DFT results

r2SCAN predicts that Ag1 Cr4 Mn1 Se8 (space group F-43m) (T = 600 K) has a percentage ratio of third-order to harmonic forces under classical thermal sampling of 27, a percent 4-phonon contribution to τ⁻¹ of heat-carrying phonons of 14 and a percentage contribution of tunneling to thermal conductivity of 7. r2SCAN predicts that krieselite (Al2GeO4F2) (T = 300 K) has a percentage ratio of third-order to harmonic forces under classical thermal sampling of 13, a percent 4-phonon contribution to τ⁻¹ of heat-carrying phonons of 2 and a percentage contribution of tunneling to thermal conductivity of 3. r2SCAN+rVV10 predicts that alpha-TiNI (space group Pmmn) (at 600 K) has a percentage ratio of third-order to harmonic forces under classical thermal sampling of 21, a percent 4-phonon contribution to τ⁻¹ of heat-carrying phonons of 16 and a percentage contribution of tunneling to thermal conductivity of 4. r2SCAN predicts that Ga2 Ge1 S1 (space group I-42d) (T = 600 K) has a percentage ratio of third-order to harmonic forces under classical thermal sampling of 25, a percent 4-phonon contribution to τ⁻¹ of heat-carrying phonons of 15 and a percentage contribution of tunneling to thermal conductivity of 6. r2SCAN+rVV10 predicts that CuGa3As2Te2 (space group P-4m2) (at 300 K) has a percentage ratio of third-order to harmonic forces under classical thermal sampling of 18, a percent 4-phonon contribution to τ⁻¹ of heat-carrying phonons of 13 and a percentage contribution of tunneling to thermal conductivity of 0.00. r2SCAN+U gives O4 V1 Zn2 (space group Imma) (T = 300 K) a percentage ratio of third-order to harmonic forces under classical thermal sampling of 17, a percent 4-phonon contribution to τ⁻¹ of heat-carrying phonons of 8 and a percentage contribution of tunneling to thermal conductivity of 10. r2SCAN+rVV10 predicts that Cu2 Hg1 Sn1 Te4 (space group I-42m) (T = 300 K) has a percentage ratio of third-order to harmonic forces under classical thermal sampling of 23, a percent 4-phonon contribution to τ⁻¹ of heat-carrying phonons of 22 and a percentage contribution of tunneling to thermal conductivity of 3. r2SCAN predicts that La3CuO2S3 (space group Pnma) (at 300 K) has a percentage ratio of third-order to harmonic forces under classical thermal sampling of 16, a percent 4-phonon contribution to τ⁻¹ of heat-carrying phonons of 7 and a percentage contribution of tunneling to thermal conductivity of 9.